First-principles data

* triclinic Tl2RuCl2F4 (P-1): HSE06 computed E_g (direct) 1.79 eV
* monoclinic (NH4)3P3O6N3H3·H2O (P21): HSE06 computed E_g (direct) 6.46 eV, computed energy gap including spin-orbit interaction 6.47 eV
* tetragonal YScN2 (P4/mmm): GW (G0W0 from r2SCAN) computed E_g (direct) 1.08 eV, quasiparticle renormalization factor Z at the VBM 0.73, QP weight at the CBM 0.77, computed energy gap including spin-orbit interaction 1.06 eV, computed lowest direct bandgap including spin-orbit interaction 1.06 eV
* monoclinic HfTiCo2Bi2 (Pm): r2SCAN computed E_g (direct) 1.05 eV, computed energy gap including spin-orbit interaction 1.02 eV
* BiInV2O8 (P-3m1): HSE06 computed E_g (direct) 4.32 eV, computed energy gap including spin-orbit interaction 3.46 eV, computed lowest direct bandgap including spin-orbit interaction 3.68 eV
* tetragonal Cs3LiGe9 (P4): r2SCAN computed E_g (direct) 1.51 eV
* rhombohedral Ca2LaPaSe6 (R3): HSE06 computed E_g (direct) 2.87 eV, computed energy gap including spin-orbit interaction 2.63 eV, computed lowest direct bandgap including spin-orbit interaction 2.63 eV
* HP-bismuth oxide: GW (G0W0 from r2SCAN) computed E_g (direct) 2.82 eV, quasiparticle renormalization factor Z at the VBM 0.76, QP weight at the CBM 0.82, computed energy gap including spin-orbit interaction 2.70 eV, computed lowest direct bandgap including spin-orbit interaction 2.70 eV; vs experiment: Bi2O3 (cubic): band gap = 2.9 eV (300 K, approximate); Bi2O3 (β, tetragonal, P-421c): band gap = 2.58 eV
* monoclinic Pb2Mg(BO3)2 (C2/m): HSE06 computed E_g (direct) 4.13 eV, computed energy gap including spin-orbit interaction 3.38 eV, computed lowest direct bandgap including spin-orbit interaction 3.79 eV
* cubic IrBe4Al (F-43m): HSE06 computed E_g (direct) 1.43 eV, computed energy gap including spin-orbit interaction 1.05 eV
* monoclinic Tc(SeO3)2 (P21/c): HSE06 computed E_g (direct) 3.07 eV
* monoclinic SnH5C2PO3 (Cc): r2SCAN+rVV10 computed E_g (direct) 4.38 eV, computed energy gap including spin-orbit interaction 4.30 eV
* tetragonal Sr3Sc2O6 (I4/mmm): HSE06 computed E_g (direct) 4.04 eV, computed energy gap including spin-orbit interaction 4.04 eV
* tetragonal Li4US5 (I4/m): r2SCAN computed E_g (direct) 1.18 eV, computed energy gap including spin-orbit interaction 0.93 eV
* rock-salt RbI (Fm-3m), on the r2SCAN+rVV10 structure: evGW0 computed E_g (direct) 6.80 eV; vs experiment: band gap = 6.3 eV (rock salt, mostly low-temperature values)
* monoclinic Fe2P5O16 (P2/c): HSE06 computed E_g (direct) 0.47 eV